Within PBEsol, Sc2AgZn (space group Pmma) is found to have a volume of 18.7 Å³/atom.
Within PBEsol, trigonal ordered Sr<sub>0.5</sub>Ca<sub>0.5</sub>LiP (space group P-3m1) is found to have a mean electron effective mass of 0.46 m_e.
Within r2SCAN+U shifted to the HSE06 gap, rhombohedral Na<sub>3</sub>NiCo<sub>3</sub>O<sub>8</sub> (space group R-3m) is found to have a refractive index at 589 nm (across c) of 2.62 and a refractive index at 589 nm (along c) of 2.17.
Within r2SCAN, Cr3Sn on amorphous HfO2 (remark: a learned potential made the glass) is found to have a work function of the parted electrode of 4.388 eV and a unrelaxed work of separation of 0.633 J/m².
Within r2SCAN+rVV10, monoclinic Li<sub>2</sub>GeSe<sub>2</sub> (space group P2<sub>1</sub>/m) is found to have a formation energy of -0.91 eV/atom.
Within r2SCAN, CoScTe (space group F-43m) (at 300 K) is found to have a frequency below which heat is carried in 100 nm grains (50%) of 106 cm-1 and a frequency below which heat is carried in 100 nm grains (90%) of 182 cm-1.
Within HSE06 + spin-orbit coupling, p-type transport in rhombohedral BaPtF<sub>6</sub> (space group R-3m) (remark: The holes are so heavy that they may hop rather than move in bands, which the calculation assumes) is found to have a Seebeck coefficient at 900 K (doping 1e+18 per cm³) of 837 μV/K, a Seebeck coefficient at 900 K (doping 1e+19 per cm³) of 639 μV/K, a Seebeck coefficient at 900 K (doping 1e+20 per cm³) of 441 μV/K and a Seebeck coefficient at 900 K (doping 1e+21 per cm³) of 238 μV/K.
orthorhombic Mg<sub>5</sub>InSn<sub>2</sub> (space group Immm) was studied in r2SCAN, where its plasma frequency equals 6.07 eV, its rms Fermi velocity equals 10.2 ×10⁵ m/s, its resistivity times mean free path equals 14.5 ×10⁻¹⁶ Ω m², its lowest plasma frequency equals 5.17 eV, its highest plasma frequency equals 6.81 eV and its resistivity times mean free path along best axis equals 11.8 ×10⁻¹⁶ Ω m².
ilmenite-type KSbO<sub>3</sub> was studied in r2SCAN, where its density equals 4.50 g/cm³, its energy above competing phases equals 6 meV/atom and its cohesive energy equals 4.16 eV/atom.
A F atom occupying an O lattice site in quartz (SiO<sub>2</sub>) (space group P3<sub>2</sub>21) was studied in r2SCAN with HSE06 band edges, where its zero phonon line (hole capture at charge -1) equals 5.01 eV, its relaxation energy (hole capture at charge -1) equals 2.75 eV, its mean phonon energy (hole capture at charge -1) equals 62 meV, its classical barrier to nonradiative capture (hole capture at charge -1) equals 0.47 eV, its emission peak if radiative (hole capture at charge -1) equals 2.26 eV and its emission width at 300 K (hole capture at charge -1) equals 1.06 eV.
tetragonal V<sub>5</sub>Mo<sub>4</sub>Ni (space group P4/mmm) was studied in r2SCAN, where its field gradient Vzz (Ni) equals -2.22 ×10²¹ V/m², its field gradient's asymmetry (Ni) equals 0.00, its quadrupole coupling size (Ni) equals 8.71 MHz and its highest NQR line (Ni) equals 4.35 MHz.
Within r2SCAN+rVV10, triclinic C<sub>8</sub>H<sub>30</sub>N<sub>4</sub>O<sub>24</sub>Sc<sub>2</sub> (space group P-1) is found to have a hole mass (at 2° from [110]) of 6.5 m_e and a hole mass (at 10° from [1−10]) of 21 m_e.
orthorhombic ZrNbB<sub>4</sub> (space group Immm) was studied in r2SCAN, where its elastic constant (C11) equals 590 GPa, its elastic constant (C12) equals 85.9 GPa, its elastic constant (C13) equals 158 GPa, its elastic constant (C22) equals 598 GPa, its elastic constant (C23) equals 158 GPa and its elastic constant (C33) equals 428 GPa.
monoclinic LaVO<sub>2</sub>(IO<sub>3</sub>)<sub>4</sub>·H<sub>2</sub>O (space group P2<sub>1</sub>) was studied in r2SCAN, where its electrons per atom (filled shells, La 5d) equals 1.1, its band centre from the valence band top (filled shells, La 5d) equals -3.09 eV, its electrons per atom (filled shells, La 4f) equals 0.2, its band centre from the valence band top (filled shells, La 4f) equals -1.92 eV, its electrons per atom (filled shells, V 3d) equals 2.9 and its band centre from the valence band top (filled shells, V 3d) equals -2.84 eV.
monoclinic ordered MgTa<sub>0.5</sub>Nb<sub>1.5</sub>N<sub>3</sub> (space group C2/m) was studied in r2SCAN, where its width of hyperbolic range equals 0.00 eV and its mean interband ε2 from 800 to 2500 nm equals 42.
Within r2SCAN+U+rVV10, tetragonal Cu<sub>2</sub>FeI<sub>4</sub> (space group I-42m) is found to have a volume of 30.8 Å³/atom.
A Zn atom occupying an In lattice site in orthorhombic Au<sub>4</sub>InSn<sub>2</sub> (space group Pbam) (site fraction 1/4) was studied in r2SCAN, where its substitution energy equals 0.45 eV.
tetragonal Li<sub>2</sub>PbGeS<sub>4</sub> (space group I-42m) was studied in AMSET without the carriers' screening of phonons (r2SCAN's bands fitted to HSE06's, with spin-orbit coupling), where its share of polar phonons in the pure crystal's scattering of electrons at 600 K equals 99 %, its ratio of the best axis's peak power factor with electrons at 600 K by AMSET to the worst axis's at that doping equals 1.3, its peak power factor with electrons at 600 K by AMSET along the best axis equals 4.5 μW/(cm K²), its conductivity with 10¹⁹ electrons per cm³ at 600 K by AMSET equals 16 S/cm and its mobility with 10¹⁹ electrons per cm³ at 600 K by AMSET equals 10 cm²/(V s).
orthorhombic ordered Hf<sub>0.5</sub>Ti<sub>0.5</sub>Ge<sub>2</sub> (space group Amm2) was studied in r2SCAN, where its resistivity times mean free path along worst axis equals 56.7 ×10⁻¹⁶ Ω m².
Within r2SCAN, orthorhombic V<sub>2</sub>IrSi (space group Immm) is found to have a mean interband ε2 from 800 to 2500 nm of 32.
rhombohedral Mg<sub>6</sub>PtAu (space group R-3m) was studied in r2SCAN, where its interband ε2 (0.5 eV) equals 47, its interband ε2 (0.75 eV) equals 25, its interband ε2 (1 eV) equals 14, its interband ε2 (1.25 eV) equals 6.7, its interband ε2 (1.5 eV) equals 7.3 and its interband ε2 (2 eV) equals 26.
Within HSE06, Sr2CuZnN (space group P4/mmm) (remark: without LO-TO splitting) is found to have a highest zone-center phonon frequency of 565 cm-1.
Within r2SCAN+D3(BJ)-ATM, trigonal Ba<sub>3</sub>SrTa<sub>2</sub>S<sub>9</sub> (space group P-3m1) is found to have a lowest optical phonon at the zone centre (negative if imaginary) of -83.41 cm⁻¹.
Within r2SCAN, monoclinic CoTi<sub>2</sub>S<sub>4</sub> (100) (space group C2/m) (top layer a half-occupied layer of Co, then 2 S) is found to have a moment within spheres of topmost atoms (Co) of 1.72 μB.